Simulation summary

When Cd5Au3 (No. 140) (element: Au) is calculated with PBEsol, harmonic, at constant volume, the harmonic lattice specific heat at 298 K computed with the PBEsol functional is 196.0 J/(mol K).
When rocksalt sodium fluoride (NaF) is calculated with PBEsol, harmonic, at constant volume, the harmonic lattice specific heat at 298 K computed with the PBEsol functional is 45.2 J/(mol K). In the lab, it shows a heat capacity of 11 cal/(mol K) (298 K).